Calculated properties

CdZn₃Te₄ (space group P4̄3m, #215), neodymium on the cadmium site, at the allowed chemical potentials that minimize its formation energy
functional: r²SCAN+rVV10 with HSE06 band edges
defect formation energy ΔH_D,q (q = +1, E_F = E_V): 0.82 eV
defect formation energy ΔH_D,q (q = -1, E_F = E_V): 4.55 eV
defect formation energy ΔH_D,q (q = -2, E_F = E_V): 7.37 eV

GaAl7N8 (space group Cm), N on Al's site, site 4b at 0.25 0.25 0.5, in the growth that favours it most
functional: r²SCAN with HSE06 band edges
remark: further charges may be stable
defect formation energy ΔH_D,q (q = +2, E_F = E_V): 5.76 eV
defect formation energy ΔH_D,q (q = +1, E_F = E_V): 6.83 eV
defect formation energy ΔH_D,q (q = 0, E_F = E_V): 9.22 eV
defect formation energy ΔH_D,q (q = -1, E_F = E_V): 11.98 eV
defect formation energy ΔH_D,q (q = -2, E_F = E_V): 15.93 eV
defect formation energy ΔH_D,q (q = -3, E_F = E_V): 19.84 eV

orthorhombic Ca₂Si, yttrium on the calcium site, 4c site (0.15, 0.25, 0.58), most favorable growth conditions for this defect
functional: r²SCAN with HSE06 band edges
remark: further charges may be stable
defect formation energy ΔH_D,q (q = +1, E_F = E_V): -0.39 eV
defect formation energy ΔH_D,q (q = 0, E_F = E_V): 0.31 eV

alpha-SnS (space group Pnma, #62), oxygen on the sulfur site, at the allowed chemical potentials that minimize its formation energy
functional: r²SCAN+rVV10 with HSE06 band edges
defect formation energy ΔH_D,q (q = 0, E_F = E_V): 0.73 eV
defect formation energy ΔH_D,q (q = -1, E_F = E_V): 2.54 eV
defect formation energy ΔH_D,q (q = -2, E_F = E_V): 3.69 eV

LaCuHf₂N₄ (space group Cmcm, #63), magnesium on the lanthanum site, μ_i fixed by the host's decomposition phases
functional: r²SCAN with HSE06 band edges
remark: further charges may be stable
defect formation energy ΔH_D,q (q = 0, E_F = E_V): 2.65 eV
defect formation energy ΔH_D,q (q = -1, E_F = E_V): 2.73 eV

SrCu2O4 (space group I41/a), Li on Sr's site, in equilibrium with the phases into which the crystal would decompose
functional: r²SCAN with HSE06 band edges
defect formation energy ΔH_D,q (q = +1, E_F = E_V): 2.12 eV
defect formation energy ΔH_D,q (q = -1, E_F = E_V): 3.90 eV

LuBi(BO3)2 (space group R-3), Be on B's site, in the growth that favours it most
functional: r²SCAN with HSE06 band edges
defect formation energy ΔH_D,q (q = -1, E_F = E_V): 2.69 eV

Ga₃AlP₄ (space group I4̄2m, #121), carbon on the phosphorus site, at the allowed chemical potentials that minimize its formation energy
functional: r²SCAN with HSE06 band edges
defect formation energy ΔH_D,q (q = 0, E_F = E_V): 2.32 eV
defect formation energy ΔH_D,q (q = -1, E_F = E_V): 2.39 eV